{"formula": "FrP2IO8", "sg": "C2/m, #12", "xc": "r2SCAN", "formation energy [eV/atom]": -1.7}
{"formula": "BaTiV2O8", "sg": "P-3m1, #164", "xc": "HSE06", "formation energy [eV/atom]": -2.9}